DFT results

Formula  Space group  Case  Functional  Remark  Result
monoclinic NiZr2Si2  C2/m  -  r²SCAN  -  ΔEf -0.96 eV/atom
(11-20) trigonal Sn2InTe3 surface  P-3m1  8.8 Å film  HSE06  -  calculated energy gap 0.47 eV
monoclinic Pt3Rh4Mo2  C2/m  -  r²SCAN  -  density of states at the Fermi level with spin-orbit coupling 0.99 per eV per atom
hexagonal RaMnCO3F2  P63/m  -  r²SCAN+U  -  electron effective mass in the ab plane 0.46 m_0; electron effective mass along [001] 0.65 m_0
monoclinic Pd4NiFe  C2/m  -  r²SCAN  -  rigidity modulus 67.0 GPa; Young's modulus 179 GPa; Poisson's ratio 0.33; density 10.7 g/cm3; bulk modulus 178 GPa; universal elastic anisotropy index 0.87
Cu3Si  P63/mmc  -  r²SCAN  -  reflectance (λ = 450 nm) 50 %; reflectance (λ = 550 nm) 31 %; reflectance (λ = 633 nm) 44 %; reflectance (λ = 650 nm) 47 %
orthorhombic In9Ru4Y11  Cmmm  -  r²SCAN  -  5p-projected electron count per In site in the occupied bands 2.2; centroid of the occupied In 5p PDOS (EF = 0) -2.18 eV
tetragonal MgK2Sb  P4/nmm  -  r²SCAN  -  lowest Drude plasma frequency in any crystal direction 0.51 eV; ωp (maximum over directions) 2.67 eV; plasma frequency along the a axis 2.67 eV; Drude plasma frequency for E ∥ b 2.67 eV; ħω_p,c 0.51 eV; rms electron velocity at the Fermi level 5.50 10⁵ m/s
monoclinic ordered Al0.25Ga0.75P0.5Sb0.5  C2  -1% biaxial strain in the (100) plane  r²SCAN  -  frequency of the lowest Γ-point optical mode (negative values denote imaginary frequencies) 76.64 cm-1; mean clamped-ion dielectric constant 11.26; zero-frequency electronic refractive index (directional average) 3.356
tetragonal InNaTe2  I4/mcm  -  HSE06  -  total magnetic moment per atom 0.00 μB/atom
orthorhombic CoDyC2  Amm2  -  r²SCAN  metallic, and in good metals electrons carry most of the heat  electronic contribution to the thermal conductivity at 300 K (Wiedemann–Franz law) 13 W m⁻¹ K⁻¹; Pugh's ductility index (B/G) 1.75; speed of longitudinal sound waves 6.13 km/s; sound velocity vT (shear mode) 3.49 km/s; mean sound speed 3.88 km/s; Debye temperature (ΘD) 507 K; κ_min 1.4 W m⁻¹ K⁻¹
orthorhombic BiMoTi  Cmcm  -  r²SCAN+rVV10  -  Fermi-level density of states 0.94 per eV per atom
orthorhombic Sn2OCN2  Pccn  Sn vacancy  r²SCAN with HSE06 band edges  -  transition level ε(0/-) measured from the VBM 0.01 eV; transition level ε(0/-) measured down from the CBM 1.98 eV; transition level ε(-/2-) measured from the VBM 0.05 eV; transition level ε(-/2-) measured down from the CBM 1.95 eV
tetragonal ordered BeS0.5Se0.5  I-42d  -  PBEsol  -  ε(0) 7.6
MgNiO2  P4/mmm  (110) surface, ending in MgNiO2 over MgNiO2  r²SCAN+U  -  empty surface state depth below EC 0.35 eV; mean in-plane tensile surface stress 3.5 N/m
tetragonal InZn3Ba2Ge4  P-4m2  -  r²SCAN  -  bare intraband plasma frequency ħω_p 4.62 eV; minimum Drude plasma frequency over polarization directions 0.91 eV; lowest plasmon frequency 12.10 eV; solar-weighted absorptance of an optically thick sample 44 %; VLT (10 nm film) 19 %; width of the hyperbolic region 0.68 eV
trigonal Cu2Mg2Ba3P4  P-3m1  -  HSE12s  -  calculated energy gap 0.85 eV
gillespite-type CrBaSi4O10  -  -  r²SCAN+U  -  mean Ba Bader volume 24.5 Å³; mean Cr Bader volume 16.6 Å³; mean Si Bader volume 2.7 Å³; mean O Bader volume 17.6 Å³
monoclinic SrMo2O12As2  P21/c  at 300 K  r²SCAN  -  cubic force at classical thermal amplitudes (% of harmonic) 14; four-phonon percentage of the total scattering rate of heat-carrying phonons 14; coherences' conductivity κC as a percentage of total lattice thermal conductivity 26
monoclinic AgNCO  Pm  -  r²SCAN+D3(BJ)  -  energy relative to the Cmcm ordering 50.58 meV atom⁻¹
tetragonal AlPt12Zr3  P4/mmm  -  r²SCAN  -  bare intraband plasma frequency ħω_p 2.59 eV; minimum Drude plasma frequency over polarization directions 2.40 eV; lowest plasmon frequency 13.05 eV; solar-weighted absorptance of an optically thick sample 43 %; VLT (10 nm film) 13 %; width of the hyperbolic region 0.00 eV
tetragonal CoNiSr2O6  I4/mmm  -  HSE06  -  maximum absolute local magnetic moment on Co (atomic-sphere integration) 2.47 Bohr magnetons; maximum absolute local magnetic moment on Ni (atomic-sphere integration) 1.06 Bohr magnetons; maximum absolute local magnetic moment on O (atomic-sphere integration) 0.21 Bohr magnetons
orthorhombic Cu2SiSe3  Cmc21  -  r²SCAN  -  upper limit of the energy barrier to polarisation reversal 200 meV atom⁻¹; upper limit on the depth of the polar energy well 200 meV atom⁻¹; upper limit of the intrinsic coercive field 38.1 MV/cm; total-energy difference E(nonpolar reference) − E(polar) 200 meV atom⁻¹
wurtzite-stannite Cu2CdGeS4  Pmn21  -  r²SCAN  -  C44 24.8 GPa; C55 25.7 GPa; C66 27.3 GPa
rhombohedral ZrSc2  R32  -  r²SCAN  -  plasma frequency ωp 2.31 eV; rms Fermi velocity ⟨v_F²⟩^(1/2) 2.06 ×10⁵ m/s; ρλ 20.9 ×10⁻¹⁶ Ω m²; lowest free-carrier plasma energy 2.17 eV; Drude plasma energy (maximum over directions) 2.58 eV; product of bulk resistivity and mean free path (ρ0λ) along the optimal axis 18.5 ×10⁻¹⁶ Ω m²
monoclinic AuFeO3  C2/m  -  r²SCAN+U  has imaginary modes; without LO-TO splitting  highest phonon wavenumber at q = 0 (without LO–TO splitting) 725 cm-1
Heusler TiCo2Al  Fm-3m  -  PBEsol  -  Debye temperature from elastic constants 569.4 K
X1-Y2SiO5  -  -  r²SCAN  -  me* (⊥ bc) 1.4 m_0; electron effective mass along [001] 2.1 m_0; effective mass of electrons along the crystallographic b axis 2.4 m_0
triclinic MnMgB2O5  P-1  -  r²SCAN+U  -  C11 157 GPa; C12 72.7 GPa; C13 85.7 GPa; C22 253 GPa; C23 105 GPa; C33 259 GPa
orthorhombic Sn3Ti12Zr  Pmmm  -  r²SCAN  -  density of states at the Fermi level with spin-orbit coupling 0.98 per eV per atom
tetragonal Cu2RuZr  P4/mmm  -  PBEsol  -  C13 135.9 GPa; C33 244.2 GPa; C44 104.5 GPa; Drude plasma energy ħω_p averaged over directions 2.922 eV; unscreened plasma energy in the basal plane 3.036 eV; unscreened plasma frequency along c 2.682 eV
tetragonal NpFr2O4  I4/mmm  -  r²SCAN shifted to the HSE06 gap  -  index of refraction at 589 nm for light polarized perpendicular to the c-axis 2.03; refractive index along the c axis at 589 nm 2.01